With DFT-r2SCAN, we obtain for orthorhombic Ir3B2 (space group Fdd2, #43) a mean imaginary part of the interband dielectric function from 800 to 2500 nm of 37. Calculations on electrons in Ta9VO25 (space group I-4) with r2SCAN with spin–orbit coupling yield a peak thermoelectric power factor per relaxation time at room temperature of 4.9 ×10¹⁰ W/(m K² s), a peak thermoelectric power factor per relaxation time at 600 K of 6.4 ×10¹⁰ W/(m K² s) and a peak thermoelectric power factor per relaxation time at 900 K of 7.6 ×10¹⁰ W/(m K² s).